compound & symmetry & functional & remark & formation energy per atom [eV atom⁻¹] & measured \\
\hline
copper chromium fluoride Cu$_{2}$CrF$_{6}$ & Pnnm, No. 58 & r2SCAN+U & - & -2.22 & - \\
radium ytterbium tantalum oxide Ra$_{2}$YbTaO$_{6}$ & Fm-3m, No. 225 & DFT-r2SCAN & - & -3.31 & - \\
CsNiF$_{3}$ (cesium nickel fluoride) & Pm-3m, No. 221 & DFT-PBEsol & not the ground state & -2.05 & - \\
thallium indium gallium iodide Tl$_{3}$In$_{4}$GaI$_{8}$ & R-3m, No. 166 & r2SCAN+rVV10 & - & -0.52 & - \\
nickel tantalum niobium nitride NiTa$_{3}$Nb$_{2}$N$_{6}$ & P-6m2, No. 187 & DFT-r2SCAN & - & -1.05 & - \\
Sr2GaSbAs & P21/m & r2SCAN+rVV10 & - & -0.96 & - \\
calcium zirconium nitride Ca$_{4}$ZrN$_{3}$ & P2$_{1}$/m, No. 11 & DFT-r2SCAN & - & -1.17 & - \\
CaBeF$_{4}$ (calcium fluoroberyllate) & I4$_{1}$/amd, No. 141 & DFT-r2SCAN & - & -3.91 & - \\
rubidium potassium plutonium fluoride RbKPuF$_{6}$ & P-31c, No. 163 & r2SCAN+U & - & -3.50 & - \\
NaBiWO$_{8}$S & I-4, No. 82 & DFT-r2SCAN & - & -1.89 & - \\
YbNiIr & Imma & DFT-r2SCAN & - & -0.59 & - \\
chalcocyanite (copper(II) sulfate) & - & PET-OMat (a learned potential that was trained on PBE), at its own relaxed structure and not DFT's & - & -1.05 & formation enthalpy = -771.4 kJ/mol, or -1.333 eV/atom (orthorhombic) \\